Computed values

Mg₂Pd₃CuBi₃ in No. 156; r2SCAN+rVV10; cell volume 190.2 Å³; number of formula units Z 1
Cs₃Au₃Sb₂ in No. 166; hybrid DFT (HSE06); cell volume (hexagonal axes, 24 atoms) 925.9 Å³
B2AsSb in R3m; PET-MAD-S 1.6 (machine-learned potential); cell volume (hexagonal axes) 190.5 Å³; number of atoms in the cell 12
IrPdCuGa in No. 216; optB88-vdW; cell volume 223.6 Å³; number of atoms in the cell 16; volume per atom 13.98 Å³
NaLiTe₂ in No. 156; PET-OMAD-S (machine-learned potential); cell volume 222.1 Å³; number of atoms in the cell 8; volume per atom 27.76 Å³
Ba₁₃La₂Ti₁₆O₄₈ in No. 160; DFT (r2SCAN); cell volume (hexagonal axes) 3060 Å³; number of atoms in the cell 237
Rb2NpF6 in Cmcm; DFT (r2SCAN); cell volume 628.2 Å³; number of formula units Z 4
SrSiBi2O8 in P-3; GAM; cell volume (12 atoms) 179.5 Å³
Hf₅Bi₄ in No. 87; DFT (PBEsol); cell volume 451.3 Å³; number of atoms in the cell 18; volume per atom 25.07 Å³
MnSc₃O₇ in No. 4; r2SCAN+U; cell volume 234.5 Å³; number of formula units Z 2
In₄SbAs₃ in No. 215; MS2; cell volume 237.4 Å³; number of formula units Z 1; volume per atom 29.67 Å³
Th₃Si₂ in No. 127; vdW-DF2; cell volume 277.5 Å³; number of formula units Z 2
VPt₂NiSi₂ in No. 26; DFT (PBE); cell volume 170.1 Å³; number of formula units Z 2; volume per atom 14.18 Å³
Al2MoSe4 in P1; r2SCAN+rVV10; cell volume 981.5 Å³; number of atoms in the cell 42
xenotime TmPO₄; r2SCAN+D3; cell volume (24 atoms) 272.9 Å³; volume per atom 11.37 Å³
TlPtBiO₆ in No. 149; DFT (PBEsol); cell volume 119.1 Å³; number of atoms in the cell 9; volume per atom 13.23 Å³
Pb₂MgSnTe₄ in No. 166; DFT (LDA); cell volume (hexagonal axes, 24 atoms) 727.3 Å³
Bi₂S₂Se in No. 166; MACE-MPA-0+D3(BJ) (machine-learned potential); cell volume (hexagonal axes, 15 atoms) 402.4 Å³
Ba₄La₄Sb₃As in No. 38; DFT (PBEsol); cell volume 848.8 Å³; number of atoms in the cell 24
TaNbMo₂ in No. 216; DFT (r2SCAN); cell volume 266.2 Å³; number of formula units Z 4; volume per atom 16.64 Å³
Co₃Ni in No. 194; DFT (r2SCAN); cell volume (8 atoms) 84.80 Å³; volume per atom 10.60 Å³
Pb₂CdSTe₂ in No. 139; DFT (r2SCAN); cell volume 376.9 Å³; number of formula units Z 2
SrCuGe₃ in No. 42; BEEF-vdW; cell volume 420.1 Å³; number of atoms in the cell 20
Ti₄C₃Sn in No. 166; DFT (r2SCAN); cell volume (hexagonal axes) 302.1 Å³; number of atoms in the cell 24
Sr₂Pd₄GaAs₃ in No. 115; DFT (r2SCAN); cell volume 198.0 Å³; number of atoms in the cell 10
monoclinic InSe in No. 12; DFT (LDA); cell volume (Z = 4) 197.0 Å³
TiMoBe₄ in No. 194; DFT (PBEsol); cell volume 250.3 Å³; number of formula units Z 4
In₂NP in No. 156; r2SCAN+SOC; cell volume (Z = 3) 243.8 Å³
Zr₂Si₂AsTe in No. 139; DFT (r2SCAN); cell volume (24 atoms) 525.4 Å³
In2Ga2Se3Te in Fmm2; DFT (PBEsol); cell volume 819.5 Å³; number of atoms in the cell 32
Li4ZrCO6 in C2; DFT (r2SCAN); cell volume 261.7 Å³; number of atoms in the cell 24
ZrMn₂ in No. 139; DFT (r2SCAN); cell volume 85.19 Å³; number of atoms in the cell 6; volume per atom 14.20 Å³